We ran PBEsol on HfZrN2 (space group P4mm, #99) and found that its unit cell volume is 138.8 Å³ and its number of formula units Z is 3. We ran rev-vdW-DF2 on Ac2SbI2 (space group P-3m1, #164) and found that its unit cell volume is 212.2 Å³ and its number of atoms in the cell is 5. When AuO (space group P21/c) is calculated with r²SCAN, the unit cell volume is 118.0 Å³ and the number of formula units Z is 4. We ran PBEsol on HfZr2MoF12 (space group R-3m, #166) and found that its unit cell volume (hexagonal axes, 48 atoms) is 846.4 Å³ and its volume per atom is 17.63 Å³. When hexagonal delafossite copper scandium oxide is calculated with rigid-ion Morse (force field), the unit cell volume is 101.8 Å³, the number of atoms in the cell is 8 and the volume per atom is 12.72 Å³. When In4Au8Bi3Sb (space group Fmm2) is calculated with BEEF-vdW, the unit cell volume (Z = 4) is 1657 Å³. When YScGa2N4 (space group P4mm, #99) is calculated with r2SCAN+D3(BJ)-ATM, the unit cell volume is 91.61 Å³ and the number of atoms in the cell is 8. We ran r2SCAN+rVV10 on MoSTe (space group R3m, #160) and found that its unit cell volume (hexagonal axes) is 193.0 Å³ and its number of atoms in the cell is 9.